Task: estimate the SevenNet-l3i5 (machine-learned potential) result for GaSb<sub>2</sub>Se (space group R3m).
Answer: relative energy E<sub>rel</sub> (reference: C2/m structure) 74.52 meV atom⁻¹